formula; system; functional; remark; Ea(H2(g) dissociative adsorption, r2SCAN) [eV]; H2 dissociation TS energy (r2SCAN) [eV]; dissociative chemisorption energy of H2 with fragments on neighbouring sites at the r²SCAN level [eV]
half-Heusler PtMgSb; (1 1 1) surface; r2SCAN meta-GGA; on the Mg side of (111), nearest to Pt; 0.42; 0.42; -0.61